{"compound": "Pt₅SbSn", "space_group": "P4/mmm, #123", "system": "under 12 GPa pressure", "method": "SevenNet-l3i5 (machine-learned potential)", "volume [Å³ per atom]": 17.1}
{"compound": "Cl₆K₂Np", "space_group": "C2/m, #12", "method": "r2SCAN+U", "magnetisation [T]": 0.12}
{"compound": "S₆SnY₃", "space_group": "Cmc2₁, #36", "method": "r²SCAN", "volume [Å³ per atom]": 23.6}
{"compound": "Ca4LaPd3", "space_group": "I4/mcm", "method": "r²SCAN", "density [g/cm³]": 4.81, "energy above competing phases [meV/atom]": 42, "cohesive energy [eV/atom]": 3.65, "states at Fermi level [per eV per atom]": 0.69}
{"compound": "Ti4FeRh", "space_group": "P4/mmm", "method": "r²SCAN", "bulk modulus [GPa]": 130}
{"compound": "CoSiZr₂", "space_group": "Pmc2₁, #26", "method": "r²SCAN", "nearest neighbours (Co–Si) [Å]": 2.46, "nearest neighbours (Zr–Co) [Å]": 2.68}
{"compound": "N₂NbTa", "space_group": "P3m1, #156", "system": "point defect O(N) (site 3 of 8), doped with 3.12% oxygen", "method": "r²SCAN", "density of states within about 0.4 eV of the Fermi level [states/eV per atom]": 0.147}
{"compound": "CsO₃U", "space_group": "Pm3̄m, #221", "method": "HSE06", "computed least direct gap [eV]": 3.73}
{"compound": "AuCuPd₂", "space_group": "P4/mmm, #123", "method": "PBEsol", "density of states within about 0.2 eV of the Fermi level [states/eV per atom]": 0.800, "mean Fermi velocity [10⁵ m/s]": 4.058}
{"compound": "LaNiO₄", "space_group": "P1̄, #2", "method": "PBEsol", "lattice constant a [Å]": 3.905, "lattice constant b [Å]": 3.941, "lattice constant c [Å]": 5.828, "density [g/cm³]": 5.668, "mean distance to the nearest neighbour [Å]": 1.776}
{"compound": "beta-FeB", "space_group": "Pnma", "system": "at 300 K", "method": "r²SCAN", "frequency below which heat is carried (50%) [cm-1]": 146, "frequency below which heat is carried (90%) [cm-1]": 207}
{"compound": "Cl₄Ge", "space_group": "I4̄2m, #121", "method": "SevenNet-l3i5+D3(BJ) (machine-learned potential)", "lowest optical phonon at the zone centre (negative if imaginary) [cm⁻¹]": 54.10}
{"compound": "Pd₇Se₄", "space_group": "P2₁2₁2, #18", "system": "neutral point defect V(Se)", "method": "r²SCAN", "change of the net moment by a vacancy [μB]": 0.00}
{"compound": "ScZn₃Zr₂", "space_group": "P4/mmm, #123", "method": "HSE06", "volume [Å³ per atom]": 18.6}
{"compound": "Co4SnS8", "space_group": "F-43m", "method": "r²SCAN", "energy of formation [eV per atom]": -0.46}
{"compound": "CoHg₂MgTe₄", "space_group": "I4̄2m, #121", "method": "r2SCAN+rVV10", "gain of a spin spiral over the lowest collinear order [meV per magnetic atom]": 1.1, "twist of the spin spiral [° per nm]": 194, "period of the spin spiral [Å]": 19}